Cs3Ag2Cl2Br3 (I4/mmm) by PBEsol → lowest Γ-point phonon frequency excluding acoustic modes (imaginary reported as negative) 14.19 1/cm, mean clamped-ion dielectric constant 3.236, orientationally averaged refractive index in the long-wavelength limit 1.799, birefringence Δn (ne − no) -0.048
GaCu2Ca3 (P4/mmm) by PBEsol → lowest Γ-point phonon frequency excluding acoustic modes (imaginary reported as negative) 78.02 1/cm
AlPtTi6 (Pm-3) by PBEsol → lowest Γ-point phonon frequency excluding acoustic modes (imaginary reported as negative) 124.6 1/cm
Ti3S5Se (Cm) by rVV10 → lowest Γ-point phonon frequency excluding acoustic modes (imaginary reported as negative) 57.18 1/cm
In4AuNi (P4/mmm) by SevenNet-0 (machine-learned potential) → lowest Γ-point phonon frequency excluding acoustic modes (imaginary reported as negative) 54.22 1/cm
BiZn2Rh3 (P-3m1) by PBEsol → lowest Γ-point phonon frequency excluding acoustic modes (imaginary reported as negative) 111.0 1/cm
1T-Gd2CCl2 (P-3m1) by HSE06+D3(BJ) → lowest Γ-point phonon frequency excluding acoustic modes (imaginary reported as negative) 88.80 1/cm
CuLuSi (P63mc) by PET-OMat-S (machine-learned potential) → lowest Γ-point phonon frequency excluding acoustic modes (imaginary reported as negative) 94.62 1/cm
RbLiWO4 (I-4), -1.2% uniaxial strain along [001] by r²SCAN → lowest Γ-point phonon frequency excluding acoustic modes (imaginary reported as negative) 77.57 1/cm
Al3Ni5 (Cmmm), biaxially strained by +2% in the (100) plane by PBEsol → lowest Γ-point phonon frequency excluding acoustic modes (imaginary reported as negative) 112.6 1/cm
Mo2TaSi2C5 (P3m1) by HSE06 → lowest Γ-point phonon frequency excluding acoustic modes (imaginary reported as negative) 63.81 1/cm
Ni2PdMoGe2 (P4mm) by PBEsol → lowest Γ-point phonon frequency excluding acoustic modes (imaginary reported as negative) 98.94 1/cm
ordered Hf0.5Ti0.5Ru (Fm-3m), biaxially strained by -1.2% in the (001) plane by HSE06 → lowest Γ-point phonon frequency excluding acoustic modes (imaginary reported as negative) 188.1 1/cm
Ga3BNSb3 (Amm2), on the lattice of Ga3BNAs3 by PBEsol → lowest Γ-point phonon frequency excluding acoustic modes (imaginary reported as negative) -56.15 1/cm
Fe2Pt5Co (I4/mmm) by PBEsol → lowest Γ-point phonon frequency excluding acoustic modes (imaginary reported as negative) 51.00 1/cm
Ir4RuSi5 (Cmmm) by PET-OMat-S (machine-learned potential) → lowest Γ-point phonon frequency excluding acoustic modes (imaginary reported as negative) -58.30 1/cm
SnPd5 (C2), cell parameters taken from Ag5Sn by r²SCAN → lowest Γ-point phonon frequency excluding acoustic modes (imaginary reported as negative) 26.66 1/cm
Ga5Al2PAs6 (R3m) by PBEsol → lowest Γ-point phonon frequency excluding acoustic modes (imaginary reported as negative) 34.76 1/cm
Na2ThAs2 (P-3m1) by HSE06 → lowest Γ-point phonon frequency excluding acoustic modes (imaginary reported as negative) 101.0 1/cm
SnPbSr2O6 (P21/c) by r²SCAN → lowest Γ-point phonon frequency excluding acoustic modes (imaginary reported as negative) 83.18 1/cm
Al5Ni2Nb (I4/mmm) by PBEsol → lowest Γ-point phonon frequency excluding acoustic modes (imaginary reported as negative) 148.7 1/cm
CsMgRbF4 (I4mm) by r²SCAN → lowest Γ-point phonon frequency excluding acoustic modes (imaginary reported as negative) 72.83 1/cm, mean clamped-ion dielectric constant 2.192, orientationally averaged refractive index in the long-wavelength limit 1.480, birefringence Δn (ne − no) -0.011
SrIrGe2 (R-3m) by PBEsol → lowest Γ-point phonon frequency excluding acoustic modes (imaginary reported as negative) 66.66 1/cm
SnPb7S8 (Fm-3m) by PET-OMat-S (machine-learned potential) → lowest Γ-point phonon frequency excluding acoustic modes (imaginary reported as negative) -58.68 1/cm